First-principles data

Nb3In (space group Fm-3m) / PBEsol (remark: doubtful: differences from other cells or methods may come from unequal k-meshes, smearings or other settings) / directionally averaged linear coefficient of thermal expansion (CTE) at room temperature: 8.491 ppm/K / Grüneisen γ(300 K): 1.980 / C_p(300 K): 96.36 J/(mol K) / S(298.15 K): 144.64 J/(mol K)